Computed values

When Mg<sub>2</sub>Sc<sub>2</sub>Pt<sub>3</sub> (R-3m) is calculated with PBEsol, the atomic volume is 18.2 Å³/atom.
When Co<sub>2</sub>Cu (P-3m1) is calculated with r2SCAN, the mean Bader basin volume V<sub>Bader</sub> of Co is 10.9 Å3 and the mean Bader basin volume V<sub>Bader</sub> of Cu is 11.2 Å3.